Simulation summary

compound, space group, system, functional, maximum first-shell bond length around copper [angstrom], average lateral strain [%]
orthorhombic V6Pd2CuAu, Amm2, uniaxial [001] strain of -3%, DFT-r2SCAN, 3.086, 1.267